boron nitride in P$\bar{6}$m2 by rev-vdW-DF2 → volume of the unit cell (4 atoms) 35.48 Å³
Ba$_{3}$In$_{2}$O$_{5}$F$_{2}$ in I4/mmm by PET-OMAD-S (machine-learned potential) → volume of the unit cell (Z = 2) 397.6 Å³, volume per atom 16.57 Å³
AgGaSTe in I2$_{1}$2$_{1}$2$_{1}$ by PET-OMat-S (machine-learned potential) → volume of the unit cell (16 atoms) 425.4 Å³
KRaBiTeO$_{6}$ in P4/nmm by r²SCAN → volume of the unit cell 310.6 Å³, number of atoms in the cell 20, volume per atom 15.53 Å³
Li$_{2}$WN$_{2}$ in P6$_{3}$/mmc by r²SCAN → volume of the unit cell (Z = 2) 87.10 Å³
GeSn6C in R3m by r²SCAN → volume of the unit cell (hexagonal axes, Z = 3) 711.8 Å³, volume per atom 29.66 Å³
Zn2TiSe2S2 in Fmm2 by PET-OMat-S (machine-learned potential) → volume of the unit cell (28 atoms) 676.6 Å³
RbWF$_{7}$ in R3m by HSE → volume of the unit cell (hexagonal axes, Z = 3) 603.5 Å³, volume per atom 22.35 Å³